{"compound": "MgZr4C3", "space_group": "R-3m", "method": "DFT-r2SCAN", "bulk modulus B0 [GPa]": 124}
{"compound": "Sc5InYN7", "space_group": "R3m", "method": "DFT-PBEsol", "bulk modulus B0 [GPa]": 200}
{"compound": "La4Pt3Sn", "space_group": "Pmm2", "method": "DFT-r2SCAN", "bulk modulus B0 [GPa]": 79}
{"compound": "K3Na(SeS)(CO3)", "space_group": "P1", "method": "DFT-r2SCAN", "bulk modulus B0 [GPa]": 20}
{"compound": "SmOF", "space_group": "Pnma", "method": "DFT-r2SCAN", "bulk modulus B0 [GPa]": 137}
{"compound": "Ag2ZnSiTe4", "space_group": "I-4", "method": "PET-OMat-S (machine-learned potential)", "bulk modulus B0 [GPa]": 41}
{"compound": "Ti3TcZn", "space_group": "I4mm", "method": "DFT-r2SCAN", "bulk modulus B0 [GPa]": 144}
{"compound": "MgTiPt2", "space_group": "P4/mmm", "method": "DFT-r2SCAN", "bulk modulus B0 [GPa]": 162}
{"compound": "SrCu3Si2", "space_group": "C2/m", "method": "DFT-r2SCAN", "bulk modulus B0 [GPa]": 90}
{"compound": "cubic Laves phase LuIr2", "method": "DFT-r2SCAN", "bulk modulus B0 [GPa]": 226}
{"compound": "FeAl2B2", "space_group": "P4/mbm", "method": "DFT-PBEsol", "bulk modulus B0 [GPa]": 208}
{"compound": "layered perovskite La2Ti2O7", "space_group": "P2_1", "method": "DFT-r2SCAN", "bulk modulus B0 [GPa]": 145}
{"compound": "Sc3ReO", "space_group": "C2/m", "method": "DFT-r2SCAN", "bulk modulus B0 [GPa]": 132}
{"compound": "Mn3Zn5", "space_group": "Cmmm", "method": "DFT-r2SCAN", "bulk modulus B0 [GPa]": 91}
{"compound": "MnCoGa", "space_group": "P3m1", "method": "DFT-r2SCAN", "bulk modulus B0 [GPa]": 132}
{"compound": "Ni2InAuSn2", "space_group": "P-4m2", "method": "HISS", "bulk modulus B0 [GPa]": 113}
{"compound": "Ti2Fe2RhIrAl2", "space_group": "P-4m2", "method": "DFT-r2SCAN", "bulk modulus B0 [GPa]": 221}
{"compound": "Co5Si", "space_group": "Cmmm", "method": "DFT-r2SCAN", "bulk modulus B0 [GPa]": 183}
{"compound": "Mn3Al18C11", "space_group": "P2/c", "method": "DFT-r2SCAN", "bulk modulus B0 [GPa]": 142}
{"compound": "HfTe", "space_group": "P-6m2", "method": "DFT-r2SCAN", "bulk modulus B0 [GPa]": 108}
{"compound": "ordered K0.5Na0.5TcO3", "space_group": "P4/mmm", "method": "DFT-r2SCAN", "bulk modulus B0 [GPa]": 204}
{"compound": "Y3BiC6N12", "space_group": "R3", "method": "MACE-MPA-0 (machine-learned potential)", "bulk modulus B0 [GPa]": 84}
{"compound": "ScZnAg2", "space_group": "P4mm", "method": "SevenNet-0 (machine-learned potential)", "bulk modulus B0 [GPa]": 86}
{"compound": "ZrIrSn", "space_group": "F-43m", "method": "DFT-r2SCAN", "bulk modulus B0 [GPa]": 152}
{"compound": "C7H7CuINO2", "space_group": "P2_1/c", "method": "r2SCAN+rVV10", "bulk modulus B0 [GPa]": 15}
{"compound": "Ta8AlP3", "space_group": "P422", "method": "SevenNet-l3i5 (machine-learned potential)", "bulk modulus B0 [GPa]": 214}
{"compound": "MoFeGa", "space_group": "I4mm", "method": "DFT-HSE06", "remark": "doubtful", "bulk modulus B0 [GPa]": 232}
{"compound": "ordered Ga0.5Al0.5Si3As", "space_group": "R3m", "method": "r2SCAN+rVV10", "bulk modulus B0 [GPa]": 88}
{"compound": "Sr2SF2", "space_group": "I4/mmm", "method": "DFT-PBEsol", "bulk modulus B0 [GPa]": 58}
{"compound": "TlPb4LaSe6", "space_group": "I4_1/amd", "method": "r2SCAN+rVV10", "bulk modulus B0 [GPa]": 47}
{"compound": "Cr2GaC", "space_group": "P63/mmc", "expt.": "bulk modulus = 188 GPa (MAX phase)", "method": "rVV10", "bulk modulus B0 [GPa]": 164}
{"compound": "SnPb3F4Br4", "space_group": "Cm", "method": "rVV10", "bulk modulus B0 [GPa]": 24}